K2Be3S4 (space group P-4m2) by r2SCAN meta-GGA => volume of the unit cell (9 atoms) 163.5 Å³
ordered Mg0.75Zn0.25O (space group Cmmm) by PET-OMat-S (machine-learned potential) => volume of the unit cell 156.5 Å³, number of atoms in the cell 16
MgZnO2 (space group P4/mmm) by DFT (PBE) => volume of the unit cell 39.65 Å³, number of formula units Z 1
C40 TaSi2 (space group P6422) by revPBE => cell volume (Z = 3) 133.3 Å³, volume per atom 14.81 Å³
Nb2NiSi2 (space group C2/m) by DFT (PBEsol) => unit-cell volume (Z = 2) 139.7 Å³
CuTi2Te4 (space group C2/m) by r2SCAN meta-GGA => cell volume V (Z = 2) 339.4 Å³, volume per atom 24.24 Å³
BaIn2 (space group P6/mmm) by DFT (PBEsol) => cell volume V (3 atoms) 96.49 Å³, volume per atom 32.16 Å³
α-quartz-type GaAsO4 (space group P3_121) by r2SCAN meta-GGA => unit cell volume 247.3 Å³, number of atoms in the cell 18